Simulation summary

Formula  Symmetry  System  Theory  Result  experimental value
orthorhombic MgZn₃O₄  Pmn2₁  -  a learned potential, harmonic, on a structure that the potential relaxed and DFT didn't  ratio of the lowest phonon gap's upper edge to its lower (1 if there is no gap) by a learned potential 1.14; zero-point energy by a learned potential 65.6 meV per atom; vibrational entropy at 298 K by a learned potential 154.4 J/(mol K)  -
tetragonal Na₅Nd₄Si₄O₁₆F  I4̄  -  r²SCAN  isochoric heat capacity (50 K) 108 J/(mol K); isochoric heat capacity (100 K) 276 J/(mol K); isochoric heat capacity (200 K) 462 J/(mol K); isochoric heat capacity (298 K) 561 J/(mol K); isochoric heat capacity (600 K) 681 J/(mol K); isochoric heat capacity (1000 K) 720 J/(mol K)  -
orthorhombic YRh₂Si  Cmcm  -  r²SCAN  energy above hull 0.0 meV/atom; cohesive energy 6.01 eV/atom; states at Fermi level 0.40 per eV per atom; unenhanced Sommerfeld coefficient 3.76 mJ/(mol K²); density 7.64 g/cm³  -
orthorhombic Sc₃Sb₂Se  Immm  -  r²SCAN  energy above hull 20 meV/atom; cohesive energy 4.63 eV/atom; states at Fermi level 0.37 per eV per atom; unenhanced Sommerfeld coefficient 5.22 mJ/(mol K²); density 5.32 g/cm³; formation energy with spin-orbit coupling -1.350 eV/atom  -
fcc neodymium (Nd)  -  -  r²SCAN  energy above hull 12 meV/atom; states at Fermi level 1.30 per eV per atom; unenhanced Sommerfeld coefficient 3.06 mJ/(mol K²); density 6.74 g/cm³  Nd (P63/mmc): Sommerfeld coefficient 58 mJ/(mol K²) (low-temperature specific heat); Nd (double hexagonal, P63/mmc): density 7.003 g/cm³ (298 K)
monoclinic Sr₃Au₄In₇  C2/m  -  r²SCAN  energy above hull 12 meV/atom; cohesive energy 3.17 eV/atom; states at Fermi level 0.41 per eV per atom; unenhanced Sommerfeld coefficient 13.4 mJ/(mol K²); density 8.81 g/cm³; formation energy with spin-orbit coupling -0.618 eV/atom  -
half-Heusler MnPtSn  -  -  r²SCAN  isochoric heat capacity (50 K) 27.9 J/(mol K); isochoric heat capacity (100 K) 54.6 J/(mol K); isochoric heat capacity (200 K) 68.7 J/(mol K); isochoric heat capacity (298 K) 72.0 J/(mol K); isochoric heat capacity (600 K) 74.1 J/(mol K); isochoric heat capacity (1000 K) 74.7 J/(mol K)  -
LaCuGa2  Cmcm  -  r²SCAN  energy above hull 109 meV/atom; cohesive energy 3.88 eV/atom; states at Fermi level 0.31 per eV per atom; unenhanced Sommerfeld coefficient 2.96 mJ/(mol K²); density 7.23 g/cm³  -
rhombohedral Ni₂TeSe₃  R3̄m  -  PBEsol+DMFT  electronic heat capacity coefficient γ 9.252 mJ/(mol K²)  -
tetragonal La₈InBi₅  I4̄  -  r2SCAN+rVV10  energy above hull 20 meV/atom; cohesive energy 4.55 eV/atom; states at Fermi level 0.79 per eV per atom; unenhanced Sommerfeld coefficient 25.9 mJ/(mol K²); density 7.89 g/cm³; formation energy with spin-orbit coupling -1.019 eV/atom  -
tetragonal TaNi₅Al₄  P4/mmm  -  r²SCAN  energy above hull 23 meV/atom; cohesive energy 5.14 eV/atom; states at Fermi level 0.54 per eV per atom; unenhanced Sommerfeld coefficient 12.7 mJ/(mol K²); density 7.94 g/cm³; formation energy with spin-orbit coupling -0.577 eV/atom  -
orthorhombic Hf₃Ir₆Si₅  Pmmn  -  r²SCAN  energy above hull 26 meV/atom; cohesive energy 7.07 eV/atom; states at Fermi level 0.25 per eV per atom; unenhanced Sommerfeld coefficient 8.1 mJ/(mol K²); density 14.34 g/cm³; formation energy with spin-orbit coupling -0.975 eV/atom  -
VSn2  I4/mcm  -  PBEsol+DMFT  electronic heat capacity coefficient γ 9.267 mJ/(mol K²)  -
alpha-zirconium monosilicide (ZrSi)  Pnma  -  PET-OMAD-S (machine-learned potential)  lowest optical phonon at the zone centre (negative if imaginary) 145.7 cm⁻¹; mean linear thermal expansion coefficient at 300 K 8.939 10⁻⁶/K; mean Grüneisen parameter at 300 K 1.689; heat capacity at constant pressure at 300 K 44.58 J/(mol K); entropy at 298.15 K 48.72 J/(mol K)  ZrSi (phase not stated): linear thermal expansion coefficient 8.3 10⁻⁶/K
ScFeC2  Amm2  +1.6% biaxial strain in the (001) plane, other dimensions held  PBEsol+DMFT  electronic heat capacity coefficient γ 14.576 mJ/(mol K²)  -
orthorhombic Sr₂Zn₂In  Cmmm  -  r²SCAN  energy above hull 27 meV/atom; cohesive energy 2.13 eV/atom; states at Fermi level 0.49 per eV per atom; unenhanced Sommerfeld coefficient 5.80 mJ/(mol K²); density 4.97 g/cm³  -